formula	space group	theory	result
Zn₂IrHf₃	#164	DFT (r2SCAN)	plasma frequency 3.19 eV; rms Fermi velocity 3.44 ×10⁵ m/s; resistivity times mean free path 17.4 ×10⁻¹⁶ Ω m²; lowest plasma frequency 2.90 eV; highest plasma frequency 3.32 eV; resistivity times mean free path along best axis 15.8 ×10⁻¹⁶ Ω m²
FeRh3Ga4	P4/mmm	DFT (r2SCAN)	states at the Fermi level per eV per atom of its element (Fe 3d) 0.96; states at the Fermi level per eV per atom of its element (Rh 4d) 0.27; states at the Fermi level per eV per atom of its element (Ga 4s) 0.030; states at the Fermi level per eV per atom of its element (Ga 4p) 0.11